Calculated properties

Compound	Space group	Method	Result	experiment
KPbCl3	Cmcm	r2SCAN+rVV10 shifted to the HSE06 gap	n_∞ 1.88; ε_∞ 3.55; real part of the complex refractive index at 589 nm 1.94; Δn(λ → ∞) 0.016; optical birefringence at 589 nm 0.018; Abbe no. 23	-
Co2(AsO4)Cl	P21/m	r2SCAN+U shifted to the HSE06 gap	n_∞ 1.85; ε_∞ 3.40; real part of the complex refractive index at 589 nm 1.88; Δn(λ → ∞) 0.056; optical birefringence at 589 nm 0.060; Abbe no. 36	-
In2WO4	P-3m1	r2SCAN+U shifted to the HSE06 gap	n_∞ 2.25; ε_∞ 5.06; real part of the complex refractive index at 589 nm 2.41; Δn(λ → ∞) 0.131; optical birefringence at 589 nm 0.216; Abbe no. 9.2	-
Ti2NiPdGe2	Pm	r2SCAN shifted to the HSE06 gap	n_∞ 4.46; ε_∞ 19.9; real part of the complex refractive index at 589 nm 5.65; Δn(λ → ∞) 0.073; optical birefringence at 589 nm 0.477; direct-transition absorption onset at α = 1 × 10⁴ cm⁻¹ 1.37 eV	-
NaLiNpSe3	P21/m, no. 11	r2SCAN+rVV10 shifted to the HSE06 gap	n_∞ 2.50; ε_∞ 6.23; real part of the complex refractive index at 589 nm 3.04; Δn(λ → ∞) 0.221; optical birefringence at 589 nm 0.523; direct-transition absorption onset at α = 1 × 10⁴ cm⁻¹ 2.09 eV	-
PbZrO3 (lead(II) zirconate)	Imma, no. 74	r2SCAN shifted to the HSE06 gap with spin–orbit coupling	n_∞ 2.41; ε_∞ 5.83; real part of the complex refractive index at 589 nm 2.53; Δn(λ → ∞) 0.025; optical birefringence at 589 nm 0.039; Abbe no. 16	PbZrO3 (Pbam): refractive index 2.16 (at 589 nm, least principal value), electronic permittivity 4.8
CdZnSn2As4	I-4	r2SCAN+rVV10 shifted to the HSE06 gap	n_∞ 3.63; ε_∞ 13.2; real part of the complex refractive index at 589 nm 4.39; Δn(λ → ∞) 0.008; optical birefringence at 589 nm 0.038; direct-transition absorption onset at α = 1 × 10⁴ cm⁻¹ 0.56 eV	-
BiCuPdSe3	P212121, no. 19	r2SCAN shifted to the HSE06 gap	n_∞ 4.26; ε_∞ 18.2; real part of the complex refractive index at 589 nm 4.39; Δn(λ → ∞) 0.455; optical birefringence at 589 nm 0.374; direct-transition absorption onset at α = 1 × 10⁴ cm⁻¹ 1.22 eV	-